Q: What does r²SCAN give for Pd8CuIn2 (C2/m)?
A: The reflectance at a wavelength of 450 nm is 55 %, the reflectance at a wavelength of 550 nm is 59 %, the reflectance at a wavelength of 633 nm is 62 % and the reflectance at a wavelength of 650 nm is 62 %.

Q: What does evGW0@r²SCAN give for NaLiCdO2 (C2/m) (+0.75% biaxial strain in the (001) plane)?
A: The computed Eg is 2.75 eV.